crystal, space group, functional, result
CrLiCl2F2, P-421m, r²SCAN+U, unit cell volume 189.0 Å³; number of formula units Z 2
Ru3NbGe2, P4/mmm, r²SCAN+SOC, unit cell volume 85.74 Å³; number of formula units Z 1
Cr16CdBi2PbAg4O56, I4, DFT (r2SCAN), unit cell volume (Z = 2) 2293 Å³
ZnOs4Ti2Si, R-3m, DFT (r2SCAN), unit cell volume (hexagonal axes) 331.4 Å³; number of formula units Z 3